Calculated properties

With r²SCAN, we obtain for LiCuInAlTe4 in I-4 (+1% uniaxial strain along [110]) a c-axis lattice parameter of 12.44 angstrom, a calculated density of 4.972 g/cm^3, an average nearest-neighbor distance ⟨dNN⟩ of 2.654 angstrom, a shortest center-to-vertex distance in the Cu coordination polyhedron of 2.608 angstrom, a longest center-to-vertex distance in the Cu coordination polyhedron of 2.618 angstrom and a mean transverse strain ε_trans of -0.272 %.